Simulation summary

## CsNaPaCl6 in P-31c
r2SCAN+rVV10 shifted to the HSE06 gap results
long-wavelength index of refraction: 1.57
optical permittivity ε_opt: 2.46
n at 589 nm: 1.59
optical anisotropy Δn in the long-wavelength limit: 0.001
birefringence Δn at 589 nm: 0.001
Abbe number (ν_d): 48

## KLiTlBr3 in P2_1/m
r2SCAN+rVV10 shifted to the HSE06 gap results
long-wavelength index of refraction: 1.79
optical permittivity ε_opt: 3.20
n at 589 nm: 1.84
optical anisotropy Δn in the long-wavelength limit: 0.044
birefringence Δn at 589 nm: 0.051
Abbe number (ν_d): 24